Simulation summary

We ran r2SCAN meta-GGA on ZnMnO2 in I-42d and found that its unit cell volume (Z = 4) is 197.4 Å³ and its volume per atom is 12.34 Å³.